Simulation summary

Sc₂Sb₂Se₃Te₃ (No. 44) / OFR2 (remark: doubtful) / density of states within about 0.2 eV of the Fermi energy: 0.489 states/eV per atom
MnFe₃Co₃Pt (No. 99), (001) plane strained biaxially by -2% / LDA (remark: not the ground state; doubtful) / density of states within about 0.2 eV of the Fermi energy: 1.157 states/eV per atom / spin polarisation in the vicinity of the Fermi level: 20.64 % / maximum atom-resolved spin moment: 2.257 Bohr magnetons / magnetocrystalline anisotropy energy (MAE, easy axis positive): 0.301 meV atom⁻¹ / magnetocrystalline anisotropy energy density (positive for an easy axis): 4.649 MJ/m³ / orbital moment of the most magnetic element: 0.086 Bohr magnetons
B19′ TiPd / GGA-PBEsol / density of states within about 0.2 eV of the Fermi energy: 1.062 states/eV per atom / average Fermi velocity: 2.990 10⁵ m/s
3R-niobium disulfide, applied [11-20]–[0001] shear of +4.5% / GFN1-xTB (tight binding) (remark: doubtful: it relaxed to a cell whose proportions differ from the given one's by over 8%) / density of states within about 0.2 eV of the Fermi energy: 1.408 states/eV per atom / average Fermi velocity: 1.203 10⁵ m/s / strain energy: -1.529 meV atom⁻¹ / σ_shear: -0.548 GPa
(1 0 0) Cr₈N surface (No. 136), d_slab = 4.1 Å / GGA-PBEsol / density of states within about 0.2 eV of the Fermi energy: 1.100 states/eV per atom
(11-20) La₃N₂S surface (No. 164), d_slab = 9.5 Å / vdW-DF3-opt1 / density of states within about 0.2 eV of the Fermi energy: 0.379 states/eV per atom
Pt₃Ru₃GeSi₂ (No. 189) / HSE03+SOC / density of states within about 0.2 eV of the Fermi energy: 0.620 states/eV per atom
(0 1 0) Mo₃GeSi₅ surface (No. 44), d_slab = 4.8 Å / GGA-PBEsol / density of states within about 0.2 eV of the Fermi energy: 0.892 states/eV per atom
IrAlCu₂ (No. 99) / GGA-PBEsol / density of states within about 0.2 eV of the Fermi energy: 0.298 states/eV per atom / average Fermi velocity: 6.165 10⁵ m/s / VRH shear modulus G: 74.14 GPa / aggregate Young's modulus Y (VRH): 197.3 GPa / elastic constant C11: 230.8 GPa / elastic constant C12: 178.8 GPa
AuPd₃ (No. 65), at a pressure of 6 GPa / HSE06 (remark: doubtful: it relaxed to a cell whose proportions differ from the given one's by over 8%) / density of states within about 0.2 eV of the Fermi energy: 0.914 states/eV per atom / average Fermi velocity: 3.640 10⁵ m/s
NbW₂Pt₃ (No. 123) / rev-vdW-DF2 / density of states within about 0.2 eV of the Fermi energy: 0.724 states/eV per atom
MgScGa₆ (No. 123) / AM05 / density of states within about 0.2 eV of the Fermi energy: 0.460 states/eV per atom
Sc2Rh4ZnPb (R-3m) / r2SCAN+rVV10 / density of states within about 0.2 eV of the Fermi energy: 0.202 states/eV per atom
Zr₂AuAg (No. 65), same cell size and shape as Zr₂AuZn / r2SCAN+rVV10 / density of states within about 0.2 eV of the Fermi energy: 0.878 states/eV per atom / average Fermi velocity: 5.495 10⁵ m/s
TbCo₂B₂ (No. 139) / HSE06 (remark: not the ground state) / density of states within about 0.2 eV of the Fermi energy: 0.211 states/eV per atom / spin polarisation in the vicinity of the Fermi level: 11.93 % / maximum atom-resolved spin moment: 6.058 Bohr magnetons
CuHgGe₂P₃As (No. 1) / HSE06 / density of states within about 0.2 eV of the Fermi energy: 0.380 states/eV per atom